Q: What does MS-B86bl give for β-cobalt aluminide?
A: The cell volume V (Z = 1) is 22.77 Å³.

Task: estimate the DFT-r2SCAN result for trigonal LiPdCd intermetallic (#156).
Answer: cell volume 47.49 Å³, number of atoms in the cell 3 and volume per atom 15.83 Å³

Task: estimate the DFT-HSE06 result for tetragonal MgAg₂SiSe₄ (#82).
Answer: cell volume V 404.3 Å³ and number of atoms in the cell 16

Task: estimate the DFT-r2SCAN result for Ta4Os2Ge3 (Amm2).
Answer: unit cell volume 286.0 Å³, number of atoms in the cell 18 and volume per atom 15.89 Å³

Task: estimate the DFT-r2SCAN result for orthorhombic In₃GaAl₂P₆ (indium gallium aluminum phosphide) (#21).
Answer: unit cell volume 549.6 Å³ and number of atoms in the cell 24

Task: estimate the DFT-r2SCAN result for tetragonal Y₂FePt₃Si₄ (yttrium iron platinum silicide) (#115).
Answer: volume of the conventional unit cell 165.2 Å³ and number of atoms in the cell 10

Q: What does SevenNet-l3i5 (machine-learned potential) give for trigonal Hg₃SSeTe (#156)?
A: The cell volume (6 atoms) is 189.4 Å³ and the volume per atom is 31.57 Å³.

Task: estimate the PET-OMat-S (machine-learned potential) result for trigonal NbTi₄Mo intermetallic (#156).
Answer: conventional cell volume (6 atoms) 100.8 Å³

Task: estimate the DFT-PBEsol result for NaCaP (Pmc21).
Answer: conventional cell volume (Z = 4) 276.7 Å³

Q: What does r2SCAN+rVV10 give for Nd5Zn4Cl2 (I4/mmm)?
A: The conventional cell volume is 525.6 Å³ and the number of formula units Z is 2.

Task: estimate the DFT-r2SCAN result for cubic HfCu₃ intermetallic (#221).
Answer: conventional cell volume (Z = 1) 57.69 Å³ and volume per atom 14.42 Å³

Q: What does LAK give for orthorhombic LaRhO₃ (lanthanum rhodate) (#62)?
A: The volume of the conventional unit cell (20 atoms) is 261.2 Å³.

Q: What does MACE-MPA-0 (machine-learned potential) give for D022 titanium trialuminide (#139)?
A: The unit cell volume (Z = 2) is 124.6 Å³ and the volume per atom is 15.57 Å³.

Task: estimate the BEEF-vdW result for cubic Lu₂O₃ (lutetium oxide) (#206).
Answer: unit cell volume 1158 Å³ and number of formula units Z 16

Task: estimate the DFT-r2SCAN result for tetragonal Ga₂AsSe (#123).
Answer: volume of the conventional unit cell (4 atoms) 77.92 Å³ and volume per atom 19.48 Å³

Q: What does DFT-r2SCAN give for hexagonal AgAu₄Bi intermetallic (#191)?
A: The volume of the conventional unit cell (Z = 1) is 118.7 Å³.

Q: What does PET-OMat-S (machine-learned potential) give for tetragonal RbNaBa₂P₂ (rubidium sodium barium phosphide) (#115)?
A: The cell volume V (6 atoms) is 219.3 Å³.

Q: What does r2SCAN+rVV10 give for monoclinic K₂CaPbO₄ (potassium calcium lead oxide) (#13)?
A: The cell volume V (16 atoms) is 248.0 Å³ and the volume per atom is 15.50 Å³.

Task: estimate the DFT-PBE result for tetragonal RbPb₂Br₅ (rubidium lead bromide) (#140).
Answer: volume of the conventional unit cell (Z = 4) 1127 Å³ and volume per atom 35.21 Å³

Q: What does r2SCAN+rVV10 give for orthorhombic Ba(OH)₂·H₂O (#36)?
A: The cell volume V (Z = 4) is 324.2 Å³.

Q: What does DFT-r2SCAN give for MgS2O7 (P21)?
A: The unit-cell volume is 268.6 Å³ and the number of formula units Z is 2.

Task: estimate the r2SCAN+rVV10 result for rhombohedral GaTaCl₆ (gallium tantalum chloride) (#146).
Answer: unit-cell volume (hexagonal axes) 653.3 Å³ and number of formula units Z 3

Task: estimate the DFT-r2SCAN result for Li3TiCl6 (C2/m).
Answer: cell volume (Z = 2) 405.8 Å³

Task: estimate the DFT-HSE06 result for tetragonal TiPtAg intermetallic (#107).
Answer: cell volume V (6 atoms) 96.59 Å³